* In6N2P3As (space group P3m1): r2SCAN unit-cell volume (12 atoms) 270.9 Å³, volume per atom 22.58 Å³
* ThAsS (space group P4/nmm): r2SCAN cell volume 135.4 Å³, number of atoms in the cell 6
* TaPd5Pt2 (space group Pbam): r2SCAN volume of the unit cell (16 atoms) 242.9 Å³
* CsGeO6Cl (space group P312): HSE06 unit cell volume 131.3 Å³, number of formula units Z 1, volume per atom 14.59 Å³
* Ti2P2O9 (space group P21/c): MACE-MPA-0 (machine-learned potential) unit cell volume 843.0 Å³, number of formula units Z 4
* H4PbAsCl3 (space group R3): LDA unit cell volume (hexagonal axes) 512.4 Å³, number of formula units Z 3
* beta-K2SO4-type Cs2SeO4 (space group Pnma): r2SCAN+rVV10 volume of the conventional unit cell (Z = 4) 589.7 Å³, volume per atom 21.06 Å³
* YPtGa3 (space group I4mm): r2SCAN unit-cell volume (Z = 2) 187.6 Å³, volume per atom 18.76 Å³
* Co5Ni3 (space group Cmmm): r2SCAN volume of the unit cell (Z = 2) 170.3 Å³
* LaMoO4 (space group C2/c): r2SCAN+U volume of the conventional unit cell (24 atoms) 330.2 Å³
* LaNi5Ga3 (space group Cmcm): r2SCAN cell volume V 540.7 Å³, number of atoms in the cell 36
* Li6Si (space group R-3m): r2SCAN volume of the conventional unit cell (hexagonal axes) 349.6 Å³, number of atoms in the cell 21